LaLu₅Ru₄Ni₂ [I4/mmm, No. 139] by r2SCAN meta-GGA -> cell volume per atom 19 Å^3/atom
Ir₄Mn [C2/m, No. 12], at 8 GPa by r2SCAN meta-GGA -> density of electronic states g(E) within roughly 0.4 eV on either side of the Fermi level 0.775 states/eV per atom, maximum atom-resolved spin moment 3.458 Bohr magnetons
CaCoGa₃ [Pnma, No. 62] by r2SCAN meta-GGA -> cell volume per atom 18 Å^3/atom
Ge₂SiO₆ [Ibam, No. 72] by r2SCAN meta-GGA -> energy of the self-trapped hole level above the valence band maximum 2.20 eV, E_ST(h⁺) 0.782 eV
CsLiHgTe₂ [I4̄m2, No. 119], interstitial Te (Teᵢ), in the growth that favours it most by r2SCAN+rVV10 with HSE06 band edges -> defect formation enthalpy with the Fermi energy at midgap 1.53 eV
Fe₄CoGa(101) surface [P4/mmm, No. 123], 10.8 Å film by PET-OMat-S (machine-learned potential) -> specific surface energy 2.1 J/m²
ordered Hg₀.₅Cd₀.₅S [Pna2₁, No. 33] by r2SCAN+rVV10 -> ΔE_hull 25 meV/atom, energy of cohesion 2.54 eV/atom, mass per unit volume 6.18 g/cc, ΔE_f with SOC -0.493 eV/atom
LaRhGe₂Si [I4mm, No. 107] by r2SCAN meta-GGA -> ⟨q_Bader⟩(La) 1.57 e, ⟨q_Bader⟩(Rh) -1.04 e, ⟨q_Bader⟩(Ge) -0.16 e, ⟨q_Bader⟩(Si) -0.21 e
AgPN₂ [I4̄2d, No. 122] by DD-RSH-CAM -> calculated VBM–CBM gap 4.0 eV
FrPbBiCl₆ [P312, No. 149] by r2SCAN+rVV10 -> main component V_zz of the EFG tensor at Fr -2.47 ×10²¹ V/m², asymmetry parameter η of the Fr EFG tensor 0.00, main component V_zz of the EFG tensor at Pb 3.06 ×10²¹ V/m², asymmetry parameter η of the Pb EFG tensor 0.00, main component V_zz of the EFG tensor at Bi -0.31 ×10²¹ V/m², asymmetry parameter η of the Bi EFG tensor 0.00
InVSe2 [P-6m2], (11-20) surface, 6.6 Å film by PET-OMAD-S (machine-learned potential) -> specific surface energy 0.9 J/m²
C3H3LiMnO6 [P213] by r2SCAN+U+rVV10 -> number of electrons in occupied 3d states per Mn atom 5.2, manganese 3d band centre (filled states only, valence band top at zero) -2.04 eV, number of electrons in occupied 1s states per H atom 0.8, hydrogen 1s band centre (filled states only, valence band top at zero) -6.71 eV, number of electrons in occupied 2p states per C atom 2.0, carbon 2p band centre (filled states only, valence band top at zero) -7.22 eV
1L-PbI₂/Nb₂CS₂ interface by r2SCAN+rVV10 -> work of adhesion W_adh for rigid separation 0.209 J/m², interfacial spacing 3.525 Å, WF of the contact 5.890 eV, sheet-induced vacuum level shift -0.166 eV
F4̄3m zinc sulfide (110)/Immm CsS(011) stack by r2SCAN+rVV10 -> separation work 0.204 J/m², minimum distance across the interface d_min 3.55 Å, interface dipole 0.762 eV
BaPtSi₃ [I4mm, No. 107] by r2SCAN meta-GGA -> density of states at the Fermi level with spin-orbit coupling 0.32 per eV per atom
InGa₂ [Imma, No. 74] by r2SCAN meta-GGA -> number of electrons in occupied 4p states per Ga atom 2.0, occupied Ga 4p band center relative to the Fermi level -3.73 eV